[r²SCAN+rVV10] Ge3Sb4 (#166): unit cell volume (hexagonal axes) = 1184 Å³, number of atoms in the cell = 42, volume per atom = 28.20 Å³
[r²SCAN] Sc5O2 (#15): unit-cell volume = 467.9 Å³, number of atoms in the cell = 28